{"compound": "PbZrTi2O7", "space_group": "P21/m", "method": "DFT-r2SCAN", "conventional cell volume (Z = 2) [Å³]": 286.4}
{"compound": "orthorhombic Co3O2(BO3)", "space_group": "Pbam, no. 55", "method": "r²SCAN+rVV10", "conventional cell volume [Å³]": 323.3, "number of formula units Z": 4, "volume per atom [Å³]": 8.980}
{"compound": "LiNbO3-type MgTiO3", "space_group": "R3c", "method": "DFT-r2SCAN", "conventional cell volume (hexagonal axes) [Å³]": 305.7, "number of atoms in the cell": 30, "volume per atom [Å³]": 10.19}
{"compound": "monoclinic K2SnPbF6", "space_group": "Pm, no. 6", "method": "DFT (LDA)", "conventional cell volume (Z = 1) [Å³]": 183.1, "volume per atom [Å³]": 18.31}
{"compound": "tetragonal WTiO4", "space_group": "P-421m, no. 113", "method": "CHGNet 0.3.0 (machine-learned potential)", "remark": "doubtful: it relaxed to a cell whose proportions differ from the given one's by over 8%", "conventional cell volume [Å³]": 138.4, "number of formula units Z": 2}
{"compound": "Bi4Se3SI4", "space_group": "Pm", "method": "PET-MAD-S 1.6 (machine-learned potential)", "conventional cell volume [Å³]": 412.7, "number of formula units Z": 1, "volume per atom [Å³]": 34.39}
{"compound": "CuPt-ordered In0.5Ga0.5Sb", "method": "DFT-PBEsol", "conventional cell volume (hexagonal axes) [Å³]": 385.8, "number of atoms in the cell": 12}
{"compound": "TiVC2", "space_group": "R-3m", "method": "GFN1-xTB (tight binding)", "conventional cell volume (hexagonal axes, 12 atoms) [Å³]": 109.1}
{"compound": "rhombohedral Zr6CBi", "space_group": "R-3, no. 148", "method": "DFT-HSE06", "conventional cell volume (hexagonal axes, 24 atoms) [Å³]": 510.2, "volume per atom [Å³]": 21.26}
{"compound": "orthorhombic HgSn3TeSe3", "space_group": "Amm2, no. 38", "method": "PET-MAD-S 1.6 (machine-learned potential)", "conventional cell volume (16 atoms) [Å³]": 447.3, "volume per atom [Å³]": 27.96}
{"compound": "osbornite (TiN)", "method": "DFT-PBEsol", "conventional cell volume [Å³]": 74.64, "number of formula units Z": 4}
{"compound": "YAgOS", "space_group": "R-3m", "method": "DFT-PBEsol", "conventional cell volume (hexagonal axes) [Å³]": 403.4, "number of atoms in the cell": 24}
{"compound": "rhombohedral CoSc2O", "space_group": "R-3m, no. 166", "method": "r²SCAN+rVV10", "conventional cell volume (hexagonal axes) [Å³]": 161.1, "number of formula units Z": 3, "volume per atom [Å³]": 13.42}
{"compound": "monoclinic CsSbSe2", "space_group": "P21/c, no. 14", "method": "DFT-r2SCAN", "conventional cell volume [Å³]": 592.0, "number of formula units Z": 4}
{"compound": "tetragonal TlMnCrTe2", "space_group": "I-4m2, no. 119", "method": "DFT-r2SCAN", "conventional cell volume (Z = 2) [Å³]": 283.4, "volume per atom [Å³]": 28.34}
{"compound": "triclinic Mg2TaO4", "space_group": "P1, no. 1", "method": "DFT-r2SCAN", "conventional cell volume [Å³]": 474.2, "number of formula units Z": 6}
{"compound": "trigonal Cu4S3Se", "space_group": "P3m1, no. 156", "method": "DFT (LDA)", "conventional cell volume [Å³]": 137.7, "number of formula units Z": 1, "volume per atom [Å³]": 17.21}
{"compound": "GaAlSb2", "space_group": "R3m", "method": "PET-OMAD-S+D3(BJ) (machine-learned potential)", "conventional cell volume (hexagonal axes) [Å³]": 334.4, "number of formula units Z": 3, "volume per atom [Å³]": 27.86}
{"compound": "rhombohedral Ca2F3Br", "space_group": "R3m, no. 160", "method": "DFT-PBEsol", "conventional cell volume (hexagonal axes) [Å³]": 315.0, "number of atoms in the cell": 18}
{"compound": "orthorhombic SrCu2AlSi", "space_group": "Imm2, no. 44", "method": "DFT-r2SCAN", "conventional cell volume (Z = 2) [Å³]": 182.2}
{"compound": "tetragonal TaIr", "space_group": "P4/mmm, no. 123", "method": "PBEsol+SOC", "conventional cell volume (Z = 1) [Å³]": 31.29, "volume per atom [Å³]": 15.65}
{"compound": "monoclinic LiCu2TaSe2S2", "space_group": "P2, no. 3", "method": "DFT-r2SCAN", "conventional cell volume [Å³]": 192.5, "number of formula units Z": 1}
{"compound": "Rb6ClBr5", "space_group": "C2/m", "method": "DFT-r2SCAN", "conventional cell volume [Å³]": 826.0, "number of formula units Z": 2, "volume per atom [Å³]": 34.42}
{"compound": "Sc2W3Si4", "space_group": "Pnma", "method": "DFT-r2SCAN", "conventional cell volume [Å³]": 557.6, "number of formula units Z": 4}